Calculated properties

formula & symmetry & system & functional & remark & formation energy [eV/atom] \\
\hline
Cu$_2$La & P6/mmm, No. 191 & - & optB86b-vdW & - & -0.23 \\
AuPd$_3$Zn$_4$ & P4/mmm, No. 123 & - & PET-OMat-S (machine-learned potential) & - & -0.48 \\
BiRu$_3$SbTi$_2$ & R3m, No. 160 & 2/2 SL & r2SCAN & - & -0.46 \\
MnNi3Te2Se2 & Cmm2 & - & HSE06 & - & -0.02 \\
Sn4PbSiN2 & P2/m & - & r2SCAN & - & 0.54 \\
O$_{11}$Pr$_2$Te$_4$ & C2/c, No. 15 & - & HSE06+D3 & - & -1.87 \\
BiMg$_2$N$_4$Sb & Pmn2$_1$, No. 31 & - & SevenNet-l3i5+D3(BJ) (machine-learned potential) & doubtful: it relaxed to a cell whose proportions differ from the given one's by over 8% & -0.23 \\
Co2AlSi & Fm-3m & - & HSE06 & - & -0.52 \\
Au$_6$In$_2$Mn & P4$_2$/mnm, No. 136 & - & r2SCAN & - & -0.17 \\
Ag$_2$AsBa$_6$Rh & P2$_1$/c, No. 14 & - & r2SCAN & - & -0.43 \\
Sc6Bi3Sb2Te & C2/m & - & r²SCAN+rVV10 & - & -1.04 \\
AuZn$_5$ & Amm2, No. 38 & - & PET-MAD-S 1.6 (machine-learned potential) & - & -0.10 \\
Co$_3$FeNi$_2$ & Cmmm, No. 65 & - & AM05 & doubtful: it includes the strain energy of another functional's geometry & 0.01 \\
Cs2MnV2O6Br2 & Cmm2 & - & r²SCAN+U & - & -2.23 \\
AuCd$_8$Pd$_2$ & Immm, No. 71 & - & r2SCAN & - & -0.24 \\
In2Ga2BAs5 & R3m & - & HSE06 & doubtful: it includes the strain energy of another functional's geometry & -0.15 \\